Calculated properties

KZnFeF₆ [Imma, orthorhombic]
functional: PBE+U
unit cell volume: 577.1 Å³
number of formula units Z: 4

cadmium manganite [I4₁/amd, tetragonal]
functional: r²SCAN
unit cell volume: 333.5 Å³
number of formula units Z: 4

V2MoO8 [Pmmn]
functional: r²SCAN+rVV10
unit cell volume (Z = 2): 284.2 Å³

Ni₂PdSn [Fm3̄m, cubic]
functional: optB88-vdW
unit cell volume (Z = 4): 230.2 Å³